crystal & space group & case & functional & remark & magnetic moment per atom [μB/atom] \\
\hline
C₁₀H₂₄Cu₂N₄O₈ & P1̄ & at 2 GPa & TPSS & not the ground state & 0.00 \\
AlIrRuV & F4̄3m & - & r2SCAN & - & 0.25 \\
BaO₉V₄ & Pmmn & - & r2SCAN & - & 0.29 \\
AuCo₃Sc₄ & P4/mmm & - & r2SCAN & - & 0.25 \\
Sr3Fe2TeO9 & P-3c1 & - & r²SCAN+U & - & 0.00 \\
Fe₃Mn & P4/mmm & - & r2SCAN & - & 0.00 \\
NaRhTeO6 & P-31c & - & r2SCAN & - & 0.22 \\
Zn2BeO3 & Imm2 & - & HSE06 & - & 0.00 \\
La2Be2TiO7 & P-421m & - & HSE06 & - & 0.00 \\
Co₄Ge₄ScSn₂ & I4̄2m & - & r2SCAN & - & 0.00 \\
Cu₆O₈Ru & P1̄ & - & r2SCAN & the magnetic order is undecided & 0.00 \\
AsKO₂ & Cc & - & r2SCAN & - & 0.00 \\
Bi₂CsLiNaY & Pmmn & - & r2SCAN & - & 0.00 \\
C₃Cr₂Nb₂ & C2/m & - & PBEsol & - & 0.00 \\
Y2MnS4 & Cmc21 & spins ferromagnetic & TM & - & 0.71 \\
CaMnRuSi₂ & I4̄m2 & spins parallel & PBEsol & - & 0.45 \\
CdF₅Pu & C2/c & - & r2SCAN & - & 0.71 \\
CaLi₄O & P4/nmm & - & r2SCAN & - & 0.00 \\
Au₂GeMnS₄ & I4̄ & on the lattice of Ag2MnGeS4 & r²SCAN+rVV10 & - & 0.00 \\
HfO₂₀Ta₆Te & P4̄m2 & - & HSE06 & - & 0.00 \\
AlSe & R3m & - & HSE06 & - & 0.00 \\
rhodonite (MnO₃Si) & P1̄ & - & r²SCAN+U & the magnetic order is undecided & 0.20 \\
AlBO₅V & Pmma & - & r²SCAN+U & the magnetic order is undecided & 0.12 \\
Co₂Mg & P6₃/mmc & - & r2SCAN & - & 1.07 \\
FePdPt4 & P4/mmm & - & r2SCAN & - & 0.77 \\
FeIn₄ & Im3̄m & - & r2SCAN & - & 0.42 \\
1T-Se₂V & P3̄m1 & - & r²SCAN+rVV10 & - & 0.36 \\
Ge₂TiZr₂ & P4/mbm & - & r2SCAN & - & 0.00 \\
Co₈Sc₃Ti & R3m & - & r2SCAN & - & 0.66 \\
CoGa3 & P42/mnm & - & PBE & - & 0.00 \\
Hf4CN3 & R-3m & - & r2SCAN & - & 0.00 \\
Al₃Co₄Si & P4/mmm & - & PBEsol & - & 0.14 \\